Q: What does PBEsol give for LiNbO2 [P63/mmc]?
A: The conventional cell volume (8 atoms) is 75.26 Å³.

Q: What does rigid-ion Morse (force field) give for low cristobalite (SiO₂)?
A: The conventional cell volume (12 atoms) is 159.4 Å³ and the volume per atom is 13.28 Å³.

Q: What does PBEsol give for Sr₂Pt₂Al [Immm]?
A: The conventional cell volume is 231.7 Å³ and the number of atoms in the cell is 10.

Q: What does r²SCANh give for Cu2HgSnSeS3 [Cm]?
A: The conventional cell volume (16 atoms) is 352.8 Å³.

Task: estimate the PBEsol result for Sr₂PtZn [P4/mmm].
Answer: conventional cell volume (Z = 1) 102.6 Å³

Q: What does r²SCAN+U give for BaLa₂NiO₅ [Immm]?
A: The conventional cell volume is 278.3 Å³ and the number of formula units Z is 2.

Task: estimate the PBEsol result for inverse Heusler Fe₂CoGe.
Answer: conventional cell volume (16 atoms) 178.7 Å³

Task: estimate the optB86b-vdW result for BaAgBi [P63/mmc].
Answer: conventional cell volume (6 atoms) 195.4 Å³

Q: What does r²SCAN give for HfTiO4 [I41md]?
A: The conventional cell volume is 275.5 Å³, the number of atoms in the cell is 24 and the volume per atom is 11.48 Å³.

Q: What does r²SCAN give for Zr₂ReIn [Fm3̄m]?
A: The conventional cell volume is 316.8 Å³ and the number of formula units Z is 4.

Task: estimate the r²SCAN result for KFeO₃ [R3̄].
Answer: conventional cell volume (hexagonal axes, 30 atoms) 393.7 Å³ and volume per atom 13.12 Å³

Q: What does HSE06 give for CsTlAl₂O₄ [F4̄3m]?
A: The conventional cell volume (32 atoms) is 526.4 Å³.

Task: estimate the r²SCAN result for Fe₂Ga₃Al₅ [Cmcm].
Answer: conventional cell volume 592.0 Å³ and number of formula units Z 4

Q: What does r²SCAN give for PaNpPu₂S₄ [P2/m]?
A: The conventional cell volume is 175.7 Å³, the number of atoms in the cell is 8 and the volume per atom is 21.96 Å³.

Task: estimate the r²SCAN result for NaSbTe₂ [P6₃/mmc].
Answer: conventional cell volume (Z = 2) 259.9 Å³

Q: What does r²SCAN give for SnGeIn4Se8 [R3m]?
A: The conventional cell volume (hexagonal axes) is 1176 Å³ and the number of atoms in the cell is 42.

Task: estimate the r²SCAN result for La₂NiRu [P2₁/m].
Answer: conventional cell volume 185.1 Å³ and number of formula units Z 2

Q: What does PET-OMat-S (machine-learned potential) give for Hf2S [P63/mmc]?
A: The conventional cell volume (6 atoms) is 116.9 Å³ and the volume per atom is 19.48 Å³.

Task: estimate the SevenNet-0 (machine-learned potential) result for fcc Co.
Answer: conventional cell volume 43.70 Å³ and number of atoms in the cell 4

Task: estimate the r²SCAN result for BaAgIn₂Sn [I4mm].
Answer: conventional cell volume (Z = 2) 284.9 Å³

Task: estimate the PET-MAD-S 1.6 (machine-learned potential) result for Ca2CdZn2Te5 [I-4m2].
Answer: conventional cell volume 710.5 Å³ and number of formula units Z 2

Q: What does r²SCAN give for VRuIrZn [P4/nmm]?
A: The conventional cell volume is 106.9 Å³ and the number of atoms in the cell is 8.

Task: estimate the PBEsol result for YTiF₆ [Fm3̄m].
Answer: conventional cell volume 560.2 Å³ and number of formula units Z 4

Task: estimate the SevenNet-0 (machine-learned potential) result for BaNi₂Si₂O₇ [I4/mmm] (remark: not the ground state).
Answer: conventional cell volume (24 atoms) 245.3 Å³

Task: estimate the r²SCAN result for Ca₂Ir₂O₅ [Pbam].
Answer: conventional cell volume 209.5 Å³ and number of formula units Z 2

Q: What does r²SCAN+U give for Fe(NH₃)₂PO₄ [Pnma]?
A: The conventional cell volume is 492.8 Å³, the number of formula units Z is 4 and the volume per atom is 8.800 Å³.

Q: What does PET-OMat-S (machine-learned potential) give for Zn3CdS2Se2 [Fmm2]?
A: The conventional cell volume (32 atoms) is 744.5 Å³.

Task: estimate the r²SCAN result for Sc₆SbAs₂P₃ [C2/m].
Answer: conventional cell volume (24 atoms) 489.4 Å³

Q: What does r²SCAN give for SrLa4Pt4 [Pnma]?
A: The conventional cell volume (36 atoms) is 954.7 Å³.

Task: estimate the r²SCAN+U result for CsIn₂PuBr₆ [P1].
Answer: conventional cell volume (10 atoms) 416.3 Å³

Task: estimate the PET-OMAD-S (machine-learned potential) result for IrRu₅ [Cmmm].
Answer: conventional cell volume (Z = 2) 161.6 Å³

Q: What does SevenNet-0 (machine-learned potential) give for WCu₃Al₂ [P6₃/mmc]?
A: The conventional cell volume is 161.4 Å³ and the number of atoms in the cell is 12.